crystal  symmetry  method  result
ScWFe  Imma  PBEsol+DMFT  electronic specific heat coefficient C$_{el}$/T 11.502 mJ/(mol K²)
CaVP$_4$O$_{12}$  No. 15  r²SCAN+U  S$_{vib}$(50 K) 23 J/(mol K); S$_{vib}$(100 K) 76 J/(mol K); S$_{vib}$(200 K) 189 J/(mol K); S$_{vib}$(298 K) 288 J/(mol K); S$_{vib}$(600 K) 524 J/(mol K); S$_{vib}$(1000 K) 729 J/(mol K)